Computed values

According to r2SCAN, Al2As2Ga3P3 in R3m (with the lattice vectors of In3Al2P3As2) has a mean NN distance of 2.495 Å and a mean distance d_avg of the 4 nearest atoms from the Ga site of 2.516 Å. At the r2SCAN+rVV10 with HSE06 band edges level, a P-4m2 Ga2AsP (100) [zincblende (110)]/Pm-3m BaSnO3 (100) junction shows a VBM of Ga2AsP relative to BaSnO3 of 2.42 eV and a CBM of Ga2AsP relative to BaSnO3 of 1.60 eV.